Computed values

Task: estimate the AM05 result for platinum substituting for lithium (site 1 of 3) in TaLi7O6 (space group R3, #146) (1/28 substitution) (remark: doubtful: it includes the strain energy of another functional's geometry).
Answer: energy of substitution 6.21 eV

Q: What does MACE-MPA-0 (machine-learned potential) give for lead substituting for gold in Au2Nb (space group P6/mmm, #191) (1/18 substitution)?
A: The energy of substitution is 1.47 eV.

Q: What does r²SCAN give for iron substituting for silicon in stannite-type ZnCu2SiTe4 (1/4 substitution)?
A: The energy of substitution is 0.37 eV.

Q: What does vdW-DF-cx give for vanadium substituting for tantalum in TaO2 (space group I4_1/a, #88) (1/8 substitution) (remark: doubtful: it includes the strain energy of another functional's geometry)?
A: The energy of substitution is 0.23 eV.

Task: estimate the r²SCAN result for platinum substituting for palladium in SnCu2Pd2 (space group C2/m, #12) (1/12 substitution).
Answer: energy of substitution 0.00 eV

Task: estimate the GAM result for phosphorus substituting for magnesium in cubic Mg2Ge (1/16 substitution) (remark: doubtful).
Answer: energy of substitution 0.97 eV

Task: estimate the LDA result for zinc substituting for thallium (next to 3 F and 3 O) in Tl3TeO3F3 (space group R3, #146) (1/9 substitution) (remark: doubtful: it includes the strain energy of another functional's geometry).
Answer: energy of substitution -0.05 eV

Q: What does r2SCAN+SOC give for Ga substituting for Sn in LaIr2SnSb (space group Cmme) (1 in 6) (remark: doubtful: it includes the strain energy of another functional's geometry)?
A: The energy of substitution is -0.18 eV.

Q: What does PBEsol give for antimony substituting for silicon in In2Si2O7 (space group Fd-3m, #227) (1/8 substitution)?
A: The energy of substitution is 5.57 eV.

Q: What does MACE-MPA-0 (machine-learned potential) give for erbium substituting for molybdenum in layered hexagonal MoMgN2 (1/8 substitution)?
A: The energy of substitution is -0.72 eV.

Q: What does r²SCAN give for vanadium substituting for silicon in Ta2Si (space group I4/mcm, #140) (1/8 substitution)?
A: The energy of substitution is 2.20 eV.

Q: What does r²SCAN give for gallium substituting for silicon in Ir2Si (space group Pnma, #62) (1/8 substitution)?
A: The energy of substitution is 0.80 eV.

Task: estimate the SOGGA result for gallium substituting for cadmium in Bi2Cd (space group I4_122, #98) (1/8 substitution) (remark: doubtful: it includes the strain energy of another functional's geometry).
Answer: energy of substitution 0.05 eV

Task: estimate the HSE06 result for In substituting for Sc in ScZr4N4 (space group I4/m) (1 in 4).
Answer: energy of substitution 4.33 eV

Task: estimate the r2SCAN+D3(BJ) result for phosphorus substituting for sulfur (4-fold site) in Bi2OS2 (space group Cmme, #67) (1/12 substitution).
Answer: energy of substitution 2.02 eV

Task: estimate the PET-OMat-S (machine-learned potential) result for In substituting for Al in V6AlSn (space group Pm-3) (1 in 4).
Answer: energy of substitution 0.96 eV

Task: estimate the PET-MAD-S 1.6 (machine-learned potential) result for rubidium substituting for potassium in NbKO3 (space group Fd-3m, #227) (1/8 substitution).
Answer: energy of substitution 0.13 eV

Q: What does WC give for tellurium substituting for selenium in BiLa3Se2 (space group P-3m1, #164) (1/8 substitution) (remark: doubtful: it includes the strain energy of another functional's geometry)?
A: The energy of substitution is 0.97 eV.

Task: estimate the rev-vdW-DF2 result for magnesium substituting for lanthanum in rhombohedral perovskite CuLaO3 (1/8 substitution) (remark: doubtful: it includes the strain energy of another functional's geometry).
Answer: energy of substitution 5.12 eV

Q: What does PET-OMat-S (machine-learned potential) give for sulfur substituting for carbon (site 2 of 2) in Hf8C3N2 (space group C2/m, #12) (1/6 substitution)?
A: The energy of substitution is 0.45 eV.

Q: What does HSE06 give for Sc substituting for V in Li3VOF5 (space group P1) (1 in 4) (remark: doubtful: the cell isn't fully relaxed)?
A: The energy of substitution is -0.19 eV.

Task: estimate the HSE06 result for barium substituting for tantalum in hexagonal Ta2N (space group P-31m, #162) (1/18 substitution).
Answer: energy of substitution 6.49 eV

Q: What does LDA give for fluorine substituting for boron in Co2B (space group I4/mcm, #140) (1/8 substitution) (remark: doubtful: it includes the strain energy of another functional's geometry)?
A: The energy of substitution is 2.38 eV.

Q: What does PBEsol give for Ta substituting for Ti in TiMnCu4Ga2 (space group P4/mmm) (1 in 4)?
A: The energy of substitution is 1.11 eV.

Q: What does PBEsol give for palladium substituting for gallium in wurtzite GaAs (space group P6_3mc, #186) (1/18 substitution) (remark: doubtful)?
A: The energy of substitution is 1.50 eV.

Task: estimate the r²SCAN result for lead substituting for silver (11-fold site) in Cu2Ag3La2 (space group C2/m, #12) (1/12 substitution).
Answer: energy of substitution -0.30 eV

Q: What does SevenNet-l3i5 (machine-learned potential) give for selenium substituting for chlorine in NaO2Cl (space group C2/c, #15) (1/6 substitution)?
A: The energy of substitution is -1.65 eV.

Task: estimate the MS-B86bl result for B substituting for C in Ti3AuC (space group Pm-3m) (1 in 8) (remark: doubtful: it includes the strain energy of another functional's geometry).
Answer: energy of substitution 1.45 eV

Task: estimate the SevenNet-l3i5 (machine-learned potential) result for O substituting for F in Rb2NaTiF6 (space group Fm-3m) (1 in 24).
Answer: energy of substitution 0.12 eV

Q: What does r2SCAN+D3(BJ) give for mercury substituting for gallium (site 2 of 2) in Ga4CaO7 (space group C2/c, #15) (1/8 substitution) (remark: doubtful: it includes the strain energy of another functional's geometry)?
A: The energy of substitution is 6.43 eV.

Q: What does PET-OMat-S (machine-learned potential) give for rhodium substituting for beryllium in BeO (space group P4_2/mnm, #136) (1/16 substitution)?
A: The energy of substitution is 8.89 eV.

Task: estimate the HSE06 result for aluminum substituting for gallium (next to 8 Ga, 2 La and 2 Sc) in Ga6ScLa (space group P4/mmm, #123) (1/24 substitution).
Answer: energy of substitution 0.14 eV